DFT results

According to PET-MAD-S 1.6+D3(BJ) (machine-learned potential), PbCd4Te4Se (space group No. 44) (remark: doubtful: the cell and its end members may not have kept one structure) has an energy of mixing from PbCd4Te5 and PbCd4Se5 in the Imm2 structure of 0.625 meV/atom.
At the r²SCAN + SOC level, electrons in Ba2UO2(PO4)2 (space group P-1) (remark: The electrons are so heavy that they may hop rather than move in bands, which the calculation assumes) shows a Seebeck coefficient at 300 K (doping 1e+18 per cm³) of -769 μV/K, a Seebeck coefficient at 300 K (doping 1e+19 per cm³) of -571 μV/K, a Seebeck coefficient at 300 K (doping 1e+20 per cm³) of -372 μV/K and a Seebeck coefficient at 300 K (doping 1e+21 per cm³) of -165 μV/K.
At the QSGW level, Al5As4Sb (space group No. 82) shows a calculated smallest direct gap of 2.612 eV.
At the r2SCAN level, BaSrIrO4 (space group No. 107) shows an interband ε2 (0.5 eV) of 0.29, an interband ε2 (0.75 eV) of 0.10, an interband ε2 (1 eV) of 0.10, an interband ε2 (1.25 eV) of 0.25, an interband ε2 (1.5 eV) of 0.27 and an interband ε2 (2 eV) of 0.69.
According to HSE06, B3Al2P2Sb3 (space group No. 160) has a lowest optical phonon at the zone centre (negative if imaginary) of 64.44 cm⁻¹.
At the r2SCAN level, YPd7Ge2 (space group No. 139) shows a shear modulus of 47.0 GPa, a Young's modulus of 127 GPa, a Poisson ratio of 0.36, a density of 9.73 g/cm³, a hydrostatic bulk modulus of 147 GPa and a universal anisotropy index of 0.40.
At the r2SCAN level, the Mg3V2O8 (010) surface (space group No. 64) (half a plane of MgO2 termination above VO2, from the bulk band edges) shows a surface electron affinity of 5.06 eV.
According to LDA, AgSnSb (space group No. 216) (uniaxial [001] strain of +2.25%, laterally clamped) has a calculated band gap of 0.00 eV.
According to r2SCAN, Sc3Mn3Ge2Si (space group No. 189) has a shear modulus of 70.6 GPa, a Young's modulus of 170 GPa, a Poisson ratio of 0.20, a density of 5.17 g/cm³, a hydrostatic bulk modulus of 95.0 GPa and a universal anisotropy index of 0.23.
At the r2SCAN level, YPaN2Te (space group I4mm) shows a mean electron effective mass of 2.40 m_e.
At the r²SCAN+rVV10 shifted to the HSE06 gap level, Rb2VSe3 (space group C2/m) shows a refractive index at 589 nm (along b) of 2.08, a refractive index at 589 nm (at 14° from a) of 2.32 and a refractive index at 589 nm (at 48° from c) of 2.47.
At the r2SCAN level, SmAuCd (space group No. 189) shows a bulk modulus of 84 GPa.